Calculated properties

Ag6CuCl8 in P-1, no. 2
functional: r2SCAN+U+rVV10
calculated E_gap: 0.24 eV

NaTl2InCl4 in P2/m, no. 10
functional: r2SCAN+rVV10
calculated E_gap: 1.55 eV